Calculated properties

Within r²SCAN+rVV10, trigonal Sn₂Bi₂Se₅ (space group P3̄m1) is found to have a magnetic moment of 0.00 μB per formula unit.
monoclinic Ta₃TiO₈ (space group P2/m) was studied in PBEsol (remark: another spin order may be lower), where its magnetic moment equals 0.69 μB per formula unit.
Fe4CoGa (space group P4/mmm) was studied in N12, where its magnetic moment equals 10.64 μB per formula unit.
Within r²SCAN+U+rVV10, trigonal Fe₄As₂O₉ (space group P321) is found to have a magnetic moment of 0.00 μB per formula unit.
tetragonal ScCeSi (space group I4/mmm) was studied in r2SCAN, where its magnetic moment equals 2.05 μB per formula unit.
Within r²SCAN+rVV10, InGeAsS (space group P3m1) is found to have a magnetic moment of 0.00 μB per formula unit.
Gd3Cu4P4O2 (space group I4/mmm) was studied in r²SCAN+U (remark: the magnetic order is undecided), where its magnetic moment equals 0.00 μB per formula unit.
orthorhombic CoLa₂O₄ was studied in WC (remark: other calculations of this phase find no net moment), where its magnetic moment equals 2.27 μB per formula unit.
rhombohedral TaSrF₆ (space group R3̄m) was studied in r2SCAN, where its magnetic moment equals 0.00 μB per formula unit.
Within HSE06+D3, monoclinic RuMg₃I₈ (space group P2/m) is found to have a magnetic moment of 0.00 μB per formula unit.
Within r2SCAN, Li3ScU2S6 (space group C2/m) is found to have a magnetic moment of 6.0 μB per formula unit.
AlCr3VTe8 (space group R3m) was studied in r²SCAN+rVV10, where its magnetic moment equals 10.00 μB per formula unit.